DFT results

Formula	Method	Interfacial work of separation [J/m^2]	Shortest interfacial contact distance [Å]	Interfacial dipole [eV]
MgCl2(0001)/CsICl2(01-12)	r2SCAN+rVV10	0.116	3.43	-0.0819
SnF4(001)/Cu2CdGeTe4(001)	r2SCAN+rVV10	0.27	2.28	1.95
hexagonal MoS2(0001)/cubic CdSe(111)A	r2SCAN+rVV10	0.200	3.14	0.264
Ca3VN3(001)/GaP(110)	r2SCAN+rVV10	1.38	2.09	-1.76